Computed values

Ac2MnO2Se2 (P-4m2)
functional: r2SCAN shifted to the HSE06 gap
energy at which direct absorption first reaches 1 per micrometre: 3.22 eV
theoretical excess of the optical onset over the energy gap: 0.04 eV
energy at which direct absorption first reaches 10 per micrometre: 3.61 eV
absorption coefficient at 589 nm from direct transitions: 0.00 per μm
photovoltaic efficiency limit of a 0.5 μm film from direct optical transitions: 2.6 %

Na2CO3 (C2/m)
functional: r2SCAN shifted to the HSE06 gap
energy at which direct absorption first reaches 1 per micrometre: 7.23 eV
theoretical excess of the optical onset over the energy gap: 1.22 eV
energy at which direct absorption first reaches 10 per micrometre: 8.29 eV
absorption coefficient at 589 nm from direct transitions: 0.00 per μm
photovoltaic efficiency limit of a 0.5 μm film from direct optical transitions: 0.0 %

RbTlAgF6 (C2)
functional: r2SCAN shifted to the HSE06 gap
energy at which direct absorption first reaches 1 per micrometre: 3.13 eV
theoretical excess of the optical onset over the energy gap: 0.03 eV
energy at which direct absorption first reaches 10 per micrometre: 4.93 eV
absorption coefficient at 589 nm from direct transitions: 0.00 per μm
photovoltaic efficiency limit of a 0.5 μm film from direct optical transitions: 0.9 %

BaPb<sub>2</sub>GeCl<sub>8</sub> (P2/m)
functional: r2SCAN+rVV10 shifted to the HSE06 gap
energy at which direct absorption first reaches 1 per micrometre: 4.40 eV
theoretical excess of the optical onset over the energy gap: 0.15 eV
energy at which direct absorption first reaches 10 per micrometre: 4.74 eV
absorption coefficient at 589 nm from direct transitions: 0.00 per μm
photovoltaic efficiency limit of a 0.5 μm film from direct optical transitions: 0.0 %

Cs<sub>2</sub>Sr(CO<sub>3</sub>)<sub>2</sub> (R-3m)
functional: r2SCAN shifted to the HSE06 gap
energy at which direct absorption first reaches 1 per micrometre: 7.06 eV
theoretical excess of the optical onset over the energy gap: 0.93 eV
energy at which direct absorption first reaches 10 per micrometre: 7.73 eV
absorption coefficient at 589 nm from direct transitions: 0.00 per μm
photovoltaic efficiency limit of a 0.5 μm film from direct optical transitions: 0.0 %

C<sub>6</sub>H<sub>9</sub>ClCuN<sub>2</sub>O<sub>4</sub> (P-1)
functional: r2SCAN+rVV10 shifted to the HSE06 gap
energy at which direct absorption first reaches 1 per micrometre: 3.75 eV
theoretical excess of the optical onset over the energy gap: 0.00 eV
energy at which direct absorption first reaches 10 per micrometre: 4.57 eV
absorption coefficient at 589 nm from direct transitions: 0.00 per μm
photovoltaic efficiency limit of a 0.5 μm film from direct optical transitions: 0.3 %

CsZnTiOF<sub>5</sub> (Imma)
functional: r2SCAN shifted to the HSE06 gap
energy at which direct absorption first reaches 1 per micrometre: 4.93 eV
theoretical excess of the optical onset over the energy gap: 0.00 eV
energy at which direct absorption first reaches 10 per micrometre: 5.03 eV
absorption coefficient at 589 nm from direct transitions: 0.00 per μm
photovoltaic efficiency limit of a 0.5 μm film from direct optical transitions: 0.0 %

Rb3La2PuS6 (C2/m)
functional: r2SCAN+rVV10 shifted to the HSE06 gap
energy at which direct absorption first reaches 1 per micrometre: 2.93 eV
theoretical excess of the optical onset over the energy gap: 0.30 eV
energy at which direct absorption first reaches 10 per micrometre: 4.48 eV
absorption coefficient at 589 nm from direct transitions: 0.00 per μm
photovoltaic efficiency limit of a 0.5 μm film from direct optical transitions: 2.8 %

CuCr(NH<sub>3</sub>)<sub>4</sub>O<sub>4</sub> (C2/c)
functional: r2SCAN+rVV10 shifted to the HSE06 gap
energy at which direct absorption first reaches 1 per micrometre: 3.42 eV
theoretical excess of the optical onset over the energy gap: 0.05 eV
energy at which direct absorption first reaches 10 per micrometre: 3.54 eV
absorption coefficient at 589 nm from direct transitions: 0.00 per μm
photovoltaic efficiency limit of a 0.5 μm film from direct optical transitions: 1.0 %

KLiGa<sub>2</sub>Br<sub>8</sub> (R-3)
functional: r2SCAN+rVV10 shifted to the HSE06 gap
energy at which direct absorption first reaches 1 per micrometre: 4.77 eV
theoretical excess of the optical onset over the energy gap: 0.01 eV
energy at which direct absorption first reaches 10 per micrometre: 5.15 eV
absorption coefficient at 589 nm from direct transitions: 0.00 per μm
photovoltaic efficiency limit of a 0.5 μm film from direct optical transitions: 0.0 %

KIn<sub>2</sub>CrF<sub>6</sub> (Pnnm)
functional: r2SCAN+U shifted to the HSE06 gap
energy at which direct absorption first reaches 1 per micrometre: 4.01 eV
theoretical excess of the optical onset over the energy gap: 0.31 eV
energy at which direct absorption first reaches 10 per micrometre: 4.89 eV
absorption coefficient at 589 nm from direct transitions: 0.00 per μm
photovoltaic efficiency limit of a 0.5 μm film from direct optical transitions: 0.0 %

KBS<sub>4</sub>O<sub>12</sub>Cl<sub>4</sub> (Cc)
functional: r2SCAN shifted to the HSE06 gap
energy at which direct absorption first reaches 1 per micrometre: 6.73 eV
theoretical excess of the optical onset over the energy gap: 0.13 eV
energy at which direct absorption first reaches 10 per micrometre: 7.30 eV
absorption coefficient at 589 nm from direct transitions: 0.00 per μm
photovoltaic efficiency limit of a 0.5 μm film from direct optical transitions: 0.0 %

Cs<sub>2</sub>NaIrH<sub>6</sub> (P-3m1)
functional: r2SCAN shifted to the HSE06 gap + spin-orbit coupling
energy at which direct absorption first reaches 1 per micrometre: 4.06 eV
theoretical excess of the optical onset over the energy gap: 0.53 eV
energy at which direct absorption first reaches 10 per micrometre: 5.18 eV
absorption coefficient at 589 nm from direct transitions: 0.00 per μm
photovoltaic efficiency limit of a 0.5 μm film from direct optical transitions: 0.0 %

BiO(NO<sub>3</sub>) (Aem2)
functional: r2SCAN+rVV10 shifted to the HSE06 gap
energy at which direct absorption first reaches 1 per micrometre: 4.41 eV
theoretical excess of the optical onset over the energy gap: 0.11 eV
energy at which direct absorption first reaches 10 per micrometre: 4.91 eV
absorption coefficient at 589 nm from direct transitions: 0.00 per μm
photovoltaic efficiency limit of a 0.5 μm film from direct optical transitions: 0.0 %

CoSnF4 (P-1)
functional: r2SCAN+U shifted to the HSE06 gap
energy at which direct absorption first reaches 1 per micrometre: 4.53 eV
theoretical excess of the optical onset over the energy gap: 0.12 eV
energy at which direct absorption first reaches 10 per micrometre: 4.99 eV
absorption coefficient at 589 nm from direct transitions: 0.00 per μm
photovoltaic efficiency limit of a 0.5 μm film from direct optical transitions: 0.0 %

EuBr<sub>2</sub>·H<sub>2</sub>O (Pnma)
functional: r2SCAN shifted to the HSE06 gap
energy at which direct absorption first reaches 1 per micrometre: 3.69 eV
theoretical excess of the optical onset over the energy gap: 0.22 eV
energy at which direct absorption first reaches 10 per micrometre: 4.55 eV
absorption coefficient at 589 nm from direct transitions: 0.00 per μm
photovoltaic efficiency limit of a 0.5 μm film from direct optical transitions: 0.7 %